Calculated properties

Q: What does SCAN give for C5 Mo2 Ta1 W2 (P3m1, trigonal)?
A: The ΔEf is -0.1 eV per atom.

Task: estimate the DFT-r2SCAN result for BiMg2InO6 (R3).
Answer: calculated Eg of the non-polar reference phase 1.50 eV

Task: estimate the r2SCAN+U result for Al1 F6 Ni1 Pd1 (C2/c, monoclinic).
Answer: Al quadrupolar coupling magnitude 4.16 MHz and highest-frequency Al NQR line 1.23 MHz

Q: What does DFT-HSE06 give for Be incorporated on the B sublattice (Be_B) in h-BN (remark: further charges may be stable)?
A: The zero-phonon line for electron capture in charge state 0 is 4.67 eV, the dFC (electron capture, initial charge state 0) is 0.31 eV, the avg. phonon energy (e⁻ capture at q = 0) is 165 meV, the lower bound on the Huang–Rhys factor S for electron capture in charge state 0 is 1.9, the classical NMP barrier (e⁻ capture, initial charge state 0) is 15.15 eV and the peak emission energy Eem for electron capture at charge 0 (if radiative) is 4.36 eV.

Task: estimate the DFT-r2SCAN result for Fe9 Ta2 Y1 (R-3m, rhombohedral).
Answer: DOS at EF 0.49 per eV per atom

Q: What does DFT-PBEsol give for Cr7 Ge1 (Pm-3, cubic) (ε_biax = +1% in the (111) plane)?
A: The V/N is 12 Å³/atom.

Q: What does r2SCAN+rVV10 give for amorphous Ge28S56Se16 (remark: a learned potential made the glass)?
A: The harmonic phonon specific heat at 500 K is 0.469 J/(g K) and the harmonic phonon specific heat at 600 K is 0.475 J/(g K).

Q: What does r2SCAN+rVV10 give for C12H12BN8O4PbRe (P-1)?
A: The electron effective mass at 9° from the a axis is 24 m0.